Calculated properties

| compound | space group | method | volume of the unit cell (hexagonal axes, 30 atoms) [Å³] |
|---|---|---|---|
| CdSe | R3m | GGA-PBEsol | 843.9 |